Formula & Symmetry & System & Theory & Remark & Result & measured \\
\hline
trigonal LaInTeO$_6$ & P-31c & T/K = 600 & r2SCAN & - & median mean free path Λ of thermal energy carriers 15 nm; median heat-carrier speed 2.7 km/s; median lifetime of heat-carrying phonons 4.6 ps & - \\
orthorhombic FeNi$_2$Cu & Pmmm & - & r2SCAN & - & theoretical band gap 0.00 eV & - \\
rhombohedral MgGa$_2$Se$_2$S$_2$ & R-3m & fluorine substitutional on sulfur & r2SCAN+rVV10 with HSE06 band edges & - & unpaired electron count at charge +1 0.00; unpaired electron count at charge 0 1; unpaired electron count at charge -1 0.00 & - \\
monoclinic V$_2$MoS$_6$ & C2/m & - & r2SCAN+rVV10 & - & C44 46.1 GPa; C55 33.9 GPa; C66 32.9 GPa; C15 13.4 GPa; C25 2.5 GPa; C35 26.1 GPa & - \\
orthorhombic MgZnAl & Imma & - & PBEsol & - & lowest q = 0 optical phonon frequency ν$_{opt}$ (minus sign if imaginary) 75.23 cm-1; electron-phonon mass enhancement parameter λ 0.510; electron MFP at room temperature 10.16 nm & - \\
tetragonal Tl$_2$HgSnSe$_4$ & I-42m & electron transport & r2SCAN+SOC & The undoped crystal's own electrons and holes change the coefficient by 10 μV/K or more up to 10¹⁸ per cm³ at 900 K, and the second set's often at heavier doping and lower temperature too. Those values hang on the gap, and on giving electrons and holes the same relaxation time. r2SCAN usually makes a gap too narrow. HSE06 gives these bands a gap of 0.91 eV & thermopower S with 1e+18 carriers/cm³ at room temperature -512 μV/K; thermopower S with 1e+19 carriers/cm³ at room temperature -316 μV/K; thermopower S with 1e+20 carriers/cm³ at room temperature -137 μV/K; thermopower S with 1e+21 carriers/cm³ at room temperature -37 μV/K & - \\
tetragonal MnGa & I4$_1$/amd & - & r2SCAN & - & ⟨q$_{Bader}$⟩(Mn) 0.31 e; ⟨q$_{Bader}$⟩(Ga) -0.31 e & - \\
KNp(SO4)2 & P-1 & - & r2SCAN & - & local magnetic moment on Np 3.55 Bohr magnetons & - \\
cubic Au$_2$In & Fd-3m & - & PBEsol & - & V/N 19.7 Å³ per atom & - \\
triclinic LiTi$_8$O$_{16}$ & P1 & - & r2SCAN+U & - & ΔH$_f$ -3.22 eV per atom & - \\
hexagonal MnPt$_3$ & P6$_3$/mmc & - & HSE06 & - & electronic DOS in a window of about ±0.4 eV centered on the Fermi energy 0.469 states/eV per atom; spin polarization P close to the Fermi level -9.69 %; largest on-site spin moment 4.356 Bohr magnetons & MnPt3 (Cu3Au type, Pm-3m): ordered moment 3.64 μB (for Mn, ordered state) \\
KLiO2 & C2/m & - & r2SCAN & - & magnetic moment per atom 0.00 μB per atom & - \\
rhombohedral Zn$_3$GaB$_6$PO$_{12}$ & R3m & - & r2SCAN & - & bulk elastic modulus 198 GPa & - \\
Ni$_2$Si(001) contact to BaBiO$_3$(111) & - & - & r2SCAN+rVV10 with HSE06 band edges & this method failed a lab check: a barrier's change between two metals on one substrate & n-type barrier height 0.0577 eV; p-type barrier height 0.530 eV & - \\
orthorhombic HfIr$_2$ & Cmmm & - & MACE-MPA-0 (machine-learned potential) & - & V/N 16.3 Å³ per atom & - \\
trigonal Hf$_2$(CN$_2$)N$_2$ & P-3m1 & - & r2SCAN & - & elastic compliance sum S$_{11}$ + S$_{12}$ at 0 K 3.15 1/TPa; s$_{13}$(0 K) -1.06 1/TPa; s$_{33}$(0 K) 3.64 1/TPa & - \\
NaEr(SO4)2 & P21/m & - & HSE06 & 4f levels left out & theoretical band gap 7.75 eV & - \\
hexagonal Ti$_{10}$Si$_3$As$_3$ & P-62m & - & r2SCAN & - & theoretical band gap 0.00 eV & - \\
LaF3 & P63/mmc & - & DD-RSH-CAM with spin-orbit coupling & - & theoretical minimum direct energy gap less the fundamental gap with the dielectric-dependent range-separated hybrid DD-RSH-CAM 0.24 eV & - \\
monoclinic K$_2$Ga$_2$S$_2$TeSe & Pm & - & r2SCAN & - & theoretical minimum direct band gap 1.343 eV & - \\
orthorhombic Ra$_2$PbSe$_3$ & Immm & - & r2SCAN+rVV10 & - & ⟨q$_{Bader}$⟩(Ra) 1.46 e; ⟨q$_{Bader}$⟩(Pb) 0.95 e; ⟨q$_{Bader}$⟩(Se) -1.29 e & - \\
monoclinic C$_4$H$_7$N$_3$O$_4$S & P2$_1$/c & - & r2SCAN+rVV10 shifted to the HSE06 gap & - & energy at which direct absorption first reaches 1 per micrometre 4.18 eV; theoretical energy difference ΔE (absorption onset minus band gap) 0.13 eV; energy at which direct absorption first reaches 10 per micrometre 4.34 eV; absorption coefficient at 589 nm from direct transitions 0.00 per μm; ideal PCE at 0.5 μm absorber thickness (direct transitions only) 0.0 % & - \\
rhombohedral Mg$_2$B$_2$O & R-3m & spin-orbit: if heavy & linear response in r2SCAN & - & λ 0.64 & - \\
orthorhombic Y$_2$Ga & Pnma & - & r2SCAN & - & D$_{calc}$ 5.12 g/cm³ & - \\
BaAg2SiF8 & P2/m & - & r2SCAN shifted to the HSE06 gap & - & energy at which direct absorption first reaches 1 per micrometre 5.83 eV; theoretical energy difference ΔE (absorption onset minus band gap) 1.62 eV; energy at which direct absorption first reaches 10 per micrometre 7.70 eV; absorption coefficient at 589 nm from direct transitions 0.00 per μm; ideal PCE at 0.5 μm absorber thickness (direct transitions only) 0.0 % & - \\
Ta5Cu & Cmmm & - & r2SCAN & - & electronic DOS in a window of about ±0.2 eV centered on the Fermi energy 1.039 states/eV per atom; ħω_p (directional average) 5.114 eV; orientationally averaged ρλ figure of merit 8.232 10⁻¹⁶ Ω m² & - \\
orthorhombic Tm$_3$Pt$_2$Ga$_9$ & Immm & - & r2SCAN & - & shear modulus 58.6 GPa; modulus of elasticity 148 GPa; lateral contraction ratio ν 0.26; D$_{calc}$ 10.1 g/cm³; hydrostatic bulk modulus 101 GPa; universal anisotropy index A^U 0.53 & - \\
BaMg2Rh & Cmcm & - & r2SCAN & - & interband ε$_2$ at 0.5 eV 42; interband ε$_2$ at 0.75 eV 40; interband ε$_2$ at 1 eV 22; interband ε$_2$ at 1.25 eV 20; interband ε$_2$ at 1.5 eV 22; interband ε$_2$ at 2 eV 14 & - \\
tetragonal SrRhN & P4$_2$/mmc & - & r2SCAN & - & V$_{zz}$ at the N nucleus -4.84 ×10²¹ V/m²; (V$_{xx}$ − V$_{yy}$)/V$_{zz}$ at the N site 0.03; N quadrupolar coupling magnitude 2.39 MHz; highest-frequency N NQR line 1.81 MHz & - \\
Ta3Te5 & P21/m & no spin & r2SCAN+rVV10 & - & V/N 27.4 Å³ per atom & - \\
monoclinic Mn$_2$P$_5$O$_{16}$ & P2/c & - & r2SCAN+U & - & V$_{zz}$ at the Mn nucleus -3.90 ×10²¹ V/m²; (V$_{xx}$ − V$_{yy}$)/V$_{zz}$ at the Mn site 0.55; Mn quadrupolar coupling magnitude 31.1 MHz; highest-frequency Mn NQR line 8.88 MHz & - \\
MgAl$_2$O$_4$(100)/InGaN$_2$(100) [wurtzite (11-20)] stack & - & - & r2SCAN+rVV10 & - & smallest cross-interface atomic separation 1.87 Å; interface dipole Δ 0.179 eV & - \\